First-principles data

Zn12Rh5Sr2 [R-3m]; r2SCAN meta-GGA; calculated band gap: 0.00 eV
NiUCl6 [C2/m]; HSE06 hybrid DFT; calculated band gap: 2.95 eV
Ir5Ge2Si3 [P2/m], at 4.5 GPa; GGA-PBEsol; calculated band gap: 0.00 eV
CuTa5 [P-1]; DFT-LDA; calculated band gap: 0.00 eV
Sr2Ca3Pd4 [P21/c]; r2SCAN meta-GGA; calculated band gap: 0.00 eV
BaMn3P3O12 [Imma]; HSE06 hybrid DFT; calculated band gap: 1.37 eV
ordered Cs0.5Na0.5Sn0.25Si2.75As2.5P0.5 [Pm]; HSE06 hybrid DFT; calculated band gap: 1.99 eV
Al2SrP2 [P63/mmc]; HSE06 hybrid DFT; calculated band gap: 0.68 eV
Mg2CoH4 [Cmcm]; HSE06 hybrid DFT; calculated band gap: 1.54 eV
NpSc2FeO8 [Cmmm]; HSE06 hybrid DFT; calculated band gap: 2.45 eV
Sr3FeN3 [P63/m]; HSE06 hybrid DFT; calculated band gap: 0.00 eV
AlCdBa [I4/mmm]; HSE06 hybrid DFT; calculated band gap: 0.00 eV